{"compound": "tetragonal HfRhNiZn", "space_group": "I-4m2, tetragonal", "method": "PBEsol", "cell volume [Å³]": 114.2, "number of formula units Z": 2}
{"compound": "tetragonal YZr2NbFe8", "space_group": "P-4m2, tetragonal", "method": "r²SCAN+rVV10", "cell volume [Å³]": 177.8, "number of formula units Z": 1, "volume per atom [Å³]": 14.82}
{"compound": "LaPd2Pt2Ag", "space_group": "Imm2", "method": "PBEsol", "cell volume [Å³]": 215.2, "number of formula units Z": 2}
{"compound": "C16 Zr2Ni", "method": "r2SCAN", "cell volume [Å³]": 219.7, "number of formula units Z": 4}
{"compound": "rhombohedral La2Rh3Ni", "space_group": "R-3m, rhombohedral", "method": "mBEEF", "cell volume (hexagonal axes) [Å³]": 318.0, "number of atoms in the cell": 18}
{"compound": "TiSiC2", "space_group": "P3m1", "method": "MACE-MPA-0 (machine-learned potential)", "cell volume [Å³]": 95.19, "number of atoms in the cell": 8}
{"compound": "tetragonal KInSe2", "space_group": "P-4m2, tetragonal", "method": "PBEsol", "cell volume (4 atoms) [Å³]": 137.3}
{"compound": "tetragonal BaBe(OH)4", "space_group": "I41/a, tetragonal", "method": "r²SCAN+rVV10", "cell volume [Å³]": 404.0, "number of formula units Z": 4}
{"compound": "SrTe", "space_group": "P63/mmc", "method": "PBEsol", "cell volume (4 atoms) [Å³]": 146.3}
{"compound": "cubic Ru2HfSi", "space_group": "Fm-3m, cubic", "method": "r2SCAN", "cell volume [Å³]": 232.2, "number of atoms in the cell": 16, "volume per atom [Å³]": 14.51}
{"compound": "trigonal MgSiN2", "space_group": "P3m1, trigonal", "method": "PBEsol", "cell volume (Z = 1) [Å³]": 43.43, "volume per atom [Å³]": 10.86}
{"compound": "rhombohedral PbFe2HfO6", "space_group": "R32, rhombohedral", "method": "PET-OMat-S (machine-learned potential)", "cell volume (hexagonal axes, Z = 3) [Å³]": 361.2, "volume per atom [Å³]": 12.04}
{"compound": "trigonal BaLaAu2Ge2", "space_group": "P-3m1, trigonal", "method": "PBE", "cell volume (Z = 1) [Å³]": 159.1, "volume per atom [Å³]": 26.52}
{"compound": "trigonal InAl3P3As", "space_group": "P3m1, trigonal", "method": "GFN1-xTB (tight binding)", "cell volume [Å³]": 181.3, "number of atoms in the cell": 8}
{"compound": "triclinic K2AgBSe4", "space_group": "P-1, triclinic", "method": "r²SCAN+rVV10", "cell volume (16 atoms) [Å³]": 508.8}
{"compound": "tetragonal NbO2", "space_group": "I4/mmm, tetragonal", "method": "SevenNet-0 (machine-learned potential)", "cell volume [Å³]": 344.5, "number of formula units Z": 8}
{"compound": "rhombohedral HfSH2", "space_group": "R-3m, rhombohedral", "method": "PET-OMAD-S+D3(BJ) (machine-learned potential)", "cell volume (hexagonal axes, Z = 6) [Å³]": 261.6}
{"compound": "orthorhombic W2MoS8O", "space_group": "Cmmm, orthorhombic", "method": "PBEsol", "cell volume (Z = 2) [Å³]": 626.8, "volume per atom [Å³]": 26.11}
{"compound": "monoclinic Na3CoPd3O8", "space_group": "C2/m, monoclinic", "method": "r²SCAN+U", "cell volume [Å³]": 349.2, "number of formula units Z": 2}
{"compound": "orthorhombic Au5CuSn2", "space_group": "Pmm2, orthorhombic", "method": "PBEsol", "cell volume [Å³]": 144.3, "number of formula units Z": 1}
{"compound": "triclinic Ca9Ga10Nb2Si6O42", "space_group": "P1, triclinic", "method": "r2SCAN", "cell volume [Å³]": 845.2, "number of atoms in the cell": 69, "volume per atom [Å³]": 12.25}
{"compound": "RbAg2F7", "space_group": "Pnma", "method": "r2SCAN", "cell volume [Å³]": 671.2, "number of formula units Z": 4, "volume per atom [Å³]": 16.78}
{"compound": "orthorhombic BaS3", "space_group": "Aea2, orthorhombic", "method": "PBEsol", "cell volume (16 atoms) [Å³]": 436.7}
{"compound": "monoclinic Ag2Al2SSe3", "space_group": "C2, monoclinic", "method": "HSE06", "cell volume [Å³]": 381.4, "number of formula units Z": 2, "volume per atom [Å³]": 23.84}
{"compound": "hexagonal Mg2Ni3P", "space_group": "P63/mmc, hexagonal", "method": "r2SCAN", "cell volume (12 atoms) [Å³]": 151.3}
{"compound": "rhombohedral Al2AsSb", "space_group": "R3m, rhombohedral", "method": "PBE", "cell volume (hexagonal axes) [Å³]": 322.0, "number of atoms in the cell": 12}
{"compound": "tetragonal TlInSe2", "space_group": "I4/mcm", "method": "PBEsol", "cell volume [Å³]": 431.4, "number of formula units Z": 4}
{"compound": "Mo5Si2", "space_group": "I41/amd", "method": "r2SCAN", "cell volume [Å³]": 421.4, "number of atoms in the cell": 28, "volume per atom [Å³]": 15.05}
{"compound": "TiSi2O6", "space_group": "C222", "method": "r²SCAN+SOC", "cell volume (Z = 2) [Å³]": 280.2}
{"compound": "tetragonal Pd2Bi", "space_group": "I4/mmm, tetragonal", "method": "PBEsol", "cell volume (Z = 2) [Å³]": 108.4}
{"compound": "monoclinic Co3GaAlIn2", "space_group": "C2/m, monoclinic", "method": "PBEsol", "cell volume (Z = 2) [Å³]": 205.5}
{"compound": "beta-NaGaO2", "method": "r2SCAN", "cell volume (16 atoms) [Å³]": 209.6}